{"formula": "FrRbTiCl6", "sg": "F-43m, cubic", "xc": "PET-MAD-S 1.6 (machine-learned potential)", "longitudinal acoustic velocity (polycrystalline average) [km/s]": 2.837, "vt (polycrystal) [km/s]": 1.563, "elastic Debye temperature θD [K]": 168.0}